## NaGe2N3 (Cmc21)
GGA-PBE results
total spin moment: 0.00 μB per formula unit

## Mn2SiO6 (Pnnm)
r²SCAN+U results
total magnetic moment: 0.00 μB per formula unit

## cubic perovskite NiTlF3
r²SCAN results
magnetic moment: 0.00 μB per formula unit

## Nb5Te8 (C2/m)
r²SCAN+rVV10 results
magnetic moment: 0.00 μB/formula unit